First-principles data

HSE06 gives tetragonal Mo4 Ta1 (I4/m) (biaxially strained by +2.4% in the (001) plane) a lowest optical phonon at the zone centre (negative if imaginary) of 148.3 cm⁻¹.
r2SCAN+rVV10 predicts that a-Ta₂O₅-ZnO-SiO₂ (molar ratio 37:41.1:21.9) (remark: a learned potential made the glass) has a density of 6.447 g/cm³, a Young's modulus of 87.348 GPa, a mean coordination of the cations of 5.040, a mean bond length of 1.931 Å and a formation energy of -2.719 eV/atom.
r2SCAN+SOC predicts that orthorhombic ordered In₀.₆Al₀.₄As₀.₈Sb₀.₂ (Imm2) (remark: doubtful: it includes the strain energy of another functional's geometry) has a formation energy of -0.41 eV per atom.
DD-RSH-CAM predicts that Hf on Ga's site in β-Ga2O3 (C2/m) (site 4i at 0.34 0 0.19) (remark: further charges may be stable) has a transition level above valence band (+1/0) of 5.70 eV and a transition level below conduction band (+1/0) of 0.03 eV.
r2SCAN+rVV10 with HSE06 band edges gives the cubic InP (111)B/InSe (0001) (P6₃/mmc) heterojunction a valence offset (film less substrate) of 1.10 eV and a conduction offset (film less substrate) of 1.36 eV.
HSE06 gives the Se_As defect in monoclinic As3 Sr2 Zn2 (C2/m) (Wyckoff site 4i, x = 0.35, y = 0, z = 0.71) a transition level above valence band (+1/0) of 0.64 eV and a transition level below conduction band (+1/0) of 0.01 eV.
r2SCAN+SOC gives the hexagonal Pd1 Pt2 Zn3 Zr3 (101̄0) surface (P6̄2m) (slab thickness = 12.4 Å) a density of states within about 0.2 eV of the Fermi level of 0.656 states/eV per atom.
HSE06 predicts that H on O's site in amorphous Si2N2O (mean over sites) (remark: this method missed its lab check in oxides; a learned potential made the glass) has a vertical level above valence band (charge 0 to +1) of 0.73 eV, a vertical level below conduction band (charge 0 to +1) of 4.09 eV, a vertical level above valence band (charge 0 to -1) of 4.45 eV and a vertical level below conduction band (charge 0 to -1) of 0.36 eV.
Boltzmann equation in r2SCAN+U predicts that monoclinic Bi1 Lu7 Mo4 O24 (P2) (temperature: 300) has a mean lattice thermal conductivity in r2SCAN+U at 300 K of 2.21 W/(m K), a lattice thermal conductivity in its worst direction at 300 K by the Boltzmann equation in r2SCAN+U of 1.96 W/(m K), a ratio of the best direction's lattice thermal conductivity to the worst's at 300 K by the Boltzmann equation in r2SCAN+U of 1.28, a mean width of the phonons, as a share of their frequency, in r2SCAN+U at 300 K of 3.0 % and a share of the lattice thermal conductivity that is tunnelling between modes at 300 K by the Boltzmann equation in r2SCAN+U of 26.17 %.
r2SCAN+U+rVV10 gives monoclinic Co(HSeO₃)₂·2H₂O (P2₁/c) an electrons per atom (filled shells, Co 3d) of 7.2, a band centre from the valence band top (filled shells, Co 3d) of -2.12 eV, an electrons per atom (filled shells, H 1s) of 0.4, a band centre from the valence band top (filled shells, H 1s) of -7.52 eV, an electrons per atom (filled shells, Se 4p) of 2.1 and a band centre from the valence band top (filled shells, Se 4p) of -5.42 eV.
r2SCAN gives tetragonal Al4 Ba2 In3 Sn1 (P4̄m2) an interband ε2 (0.5 eV) of 33, an interband ε2 (0.75 eV) of 26, an interband ε2 (1 eV) of 20, an interband ε2 (1.25 eV) of 24, an interband ε2 (1.5 eV) of 28 and an interband ε2 (2 eV) of 29.
r2SCAN predicts that rhombohedral Al1 Ba1 F6 (R3̄m) has a mean interband ε2 from 800 to 2500 nm of 2.6.
r2SCAN gives orthorhombic O1 P1 Y2 (Pmmn) an interband ε2 (3 eV) of 4.5 and an interband ε2 (5 eV) of 8.2.
r2SCAN predicts that orthorhombic calcium thiogallate (CaGa₂S₄) (Fddd) has an elastic constant (C44) of 14.6 GPa, an elastic constant (C55) of 24.4 GPa and an elastic constant (C66) of 33.9 GPa.
r2SCAN gives hexagonal B1 La3 O9 Te1 (P6₃) a mean Bader charge (La) of 2.24 e, a mean Bader charge (B) of 2.39 e, a mean Bader charge (Te) of 3.41 e and a mean Bader charge (O) of -1.39 e.
r2SCAN+rVV10 gives monoclinic As2 La6 P3 S1 (C2/m) a width of hyperbolic range of 0.00 eV and a mean interband ε2 from 800 to 2500 nm of 1.2.